Compound, Symmetry, Case, Method, Remark, Result, experiment
orthorhombic Zn5Mg2, Ibam, -, DFT (r2SCAN), -, width of hyperbolic range 0.00 eV; mean interband ε2 from 800 to 2500 nm 62, -
monoclinic Ni6Si5, P21/m, -, DFT (r2SCAN), -, nearest neighbours (Ni–Si) 2.19 Å, -
Ba2Bi2O2Te3, C2/m, at 300 K, r2SCAN+rVV10, -, lattice thermal conductivity 1.6 W/(m K); isotopically pure lattice thermal conductivity 1.6 W/(m K); lattice thermal conductivity in 100 nm grains 1.3 W/(m K); lattice thermal diffusivity 1.2 mm²/s; isochoric heat capacity 1.30 MJ/(m³ K); heat capacity weighted anharmonic linewidth percent of frequency 1.7, -
tetragonal Ga2SbP, I-42d, C(Sb) center, hybrid DFT (HSE06), -, transition level above valence band (0/-1) 0.03 eV; transition level below conduction band (0/-1) 1.57 eV, -
orthorhombic In4PdNiBa2, Amm2, -, DFT (r2SCAN), -, nearest neighbours (Ni–In) 2.66 Å; nearest neighbours (Pd–In) 2.79 Å; nearest neighbours (Ba–Ni) 3.20 Å; nearest neighbours (Ba–Pd) 3.23 Å, -
orthorhombic silicon(IV) selenide, C222, -, HSE06+D3(BJ), -, theoretical band gap 1.66 eV, SiSe2 (phase not stated): band gap = 2.4 eV
triclinic C22H25Br2NO2S2Sn, P-1, -, HSE06+D3(BJ), -, theoretical band gap 2.53 eV, -
triclinic InNi7Ag23KF48, P-1, -, r2SCAN+U, -, density 6.04 g/cm³; energy above competing phases 26 meV/atom; states at Fermi level 0.29 per eV per atom, -
cubic Ac2Ce2O7, Fd-3m, -, r2SCAN shifted to the HSE06 gap, -, refractive index at long wavelengths 2.06; electronic permittivity 4.23; refractive index at 589 nm 2.11; Abbe number 25; onset of direct absorption at 1 per μm 4.24 eV; theoretical onset above band gap 0.17 eV, -
orthorhombic Ag3PdLa4, Pmm2, -, DFT (r2SCAN), -, elastic constant (C44) 14.2 GPa; elastic constant (C55) 2.6 GPa; elastic constant (C66) 16.6 GPa, -
Mg2CdWN4, Pmn21, -, DFT (r2SCAN), -, energy of formation -0.76 eV per atom, -
half-Heusler BiNiLu, F-43m, at 300 K, DFT (r2SCAN), -, cubic forces at classical thermal displacements percent of harmonic 15; four phonon percent of heat carrying phonons scattering 7; tunnelling percent of conductivity 1, -
rhombohedral Ti6LiC5O2, R-3m, -, DFT (PBEsol), -, resistivity at 300 K 27.6 μΩ cm, -
monoclinic Ni2La2Ge2C, C2/m, -, DFT (r2SCAN), -, permittivity at 633 nm (ε1) 1.9; permittivity at 633 nm (ε2) 16, -
MnSbPoO6, Cc, -, r2SCAN+U, -, hole mass (at 8° from [10−1]) 1.9 m_e; hole mass (along b) 3.4 m_e; hole mass (at 25° from [101]) 3.9 m_e, -
"amorphous HfO2 with a crystalline Nb3TiC4 overlayer, with 7 interfacial O atoms per nm²", -, -, r2SCAN with HSE06 band edges, a learned potential made the glass; doubtful, hole barrier 3.834 eV, -